{"formula": "TaNbN", "sg": "P-3m1", "xc": "PBEsol", "cell volume [Å³]": 79.90, "number of atoms in the cell": 6}
{"formula": "tetragonal Ta2FePdSn2", "sg": "I-42d", "xc": "r2SCAN", "volume of the conventional unit cell [Å³]": 447.6, "number of formula units Z": 4, "volume per atom [Å³]": 18.65}
{"formula": "monoclinic Ni7O8", "sg": "C2/m", "xc": "r²SCAN+U", "volume of the unit cell (60 atoms) [Å³]": 565.8}
{"formula": "ZnO", "sg": "F-43m", "xc": "r2SCAN", "unit cell volume (8 atoms) [Å³]": 94.03}